| Formula | Symmetry | System | Method | Remark | Energy of formation [eV] |
|---|---|---|---|---|---|
| tetragonal Zr2NbSi2 | P4/mbm | neutral Nb_Zr defect, 30-atom cell, μ_i = μ_i(pure element) | MACE-MPA-0 (machine-learned potential) | - | 0.49 |
| Pb3CdSSe3 | P1 | neutral H interstitial, 32-atom cell, from the pure elements | LDA | doubtful: it includes the strain energy of another functional's geometry | 0.72 |
| La4CoSnBi | P21/m | neutral Co-on-Sn antisite, 28-atom cell, from the pure elements | r²SCAN | - | 3.91 |
| tetragonal ZrIrRhIn | I-4m2 | neutral Vac_Ir defect, 32-atom cell, μ_i = μ_i(pure element) | r²SCAN | - | 1.84 |
| monoclinic Cd2Hg3STe4 | Cm | neutral Vac_Cd defect (next to 3 S and 1 Te), 30-atom cell, μ_i = μ_i(pure element) | r²SCAN | doubtful | 2.66 |
| tetragonal TaPt | P4/nmm | neutral Vac_Ta defect, Pt-rich environment, 32 atoms per supercell | PBEsol | - | 2.45 |
| trigonal Mg3Y3PtPd2 | P31m | neutral Mg_Pd defect, 54-atom cell, μ_i = μ_i(pure element) | MACE-MPA-0 (machine-learned potential) | - | 2.29 |
| monoclinic Hf3Zr4N7 | C2/m | neutral Vac_Hf defect (site 1 of 2), 42-atom cell, μ_i = μ_i(pure element) | PET-OMat-S (machine-learned potential) | - | 2.39 |
| monoclinic ordered In0.75Ga0.25N | Cm | neutral Vac_N defect, under N-rich growth conditions, 2a site at x = 0.43, y = 0, z = 0.1 | r²SCAN | - | 0.41 |
| tetragonal YbRu2P2 | I4/mmm | neutral Vac_Yb defect, 25-atom cell, μ_i = μ_i(pure element) | rMS-RPBEl | doubtful: it includes the strain energy of another functional's geometry | 3.62 |
| Fe4Co5Ni7 | P2/m | neutral Fe-on-Ni antisite (site 4 of 4), 32-atom cell, from the pure elements | MACE-MPA-0 (machine-learned potential) | - | 0.29 |
| tetragonal Rh4PtAl5 | P4/mmm | neutral Vac_Al defect (site 2 of 3), 40-atom cell, μ_i = μ_i(pure element) | PBEsol | - | 2.07 |
| tetragonal Nd2CdGe2 | P4/mbm | neutral Vac_Ge defect, Ge-rich growth conditions | r²SCAN | - | 2.00 |
| rhombohedral PtSe2 | R-3m | neutral Vac_Se defect, Se-rich growth conditions | r²SCAN | - | 2.11 |
| monoclinic ordered HfS1.25Te0.75 | Pm | neutral Vac_S defect (site 1 of 5), 24-atom cell, μ_i = μ_i(pure element) | r²SCAN+rVV10 | doubtful: it includes the strain energy of another functional's geometry | 4.62 |
| monoclinic Sr2CaPt8Pd | C2/m | neutral Vac_Pt defect (6-fold site), 36-atom cell, μ_i = μ_i(pure element) | HSE06 | doubtful: it includes the strain energy of another functional's geometry | 0.85 |